Crystal & Space group & System & Theory & Remark & b-axis lattice thermal conductivity at room temperature (BTE, r2SCAN) with the atomic mass of one element changed [W/(m·K)] & Lattice thermal conductivity along the c axis at room temperature (BTE, r2SCAN, one element's mass modified) [W/(m·K)] \\
\hline
Mg4VO5 & C2/m & temperature: 300, mass of: V, mass: 24.3 & Boltzmann equation in r2SCAN, with V's mass set to 24.3 & without scattering by spins & 35.53 & 28.94 \\
Cu3AsS4 & I-42m & temperature: 300, mass of: As, mass: 10.8 & Boltzmann equation in r2SCAN+rVV10, with As's mass set to 10.8 & without scattering by electrons & 5.92 & 5.19 \\